Ti8N7 in P4332
functional: r2SCAN
total magnetic moment per formula unit: 0.00 μB

Mg2NBr in P-3m1, No. 164
functional: r2SCAN
total magnetic moment per formula unit: 0.00 μB

YThGe2 in Amm2, No. 38
functional: r2SCAN
total magnetic moment per formula unit: 0.00 μB

CoAl in P213, No. 198
functional: SCAN
total magnetic moment per formula unit: 0.46 μB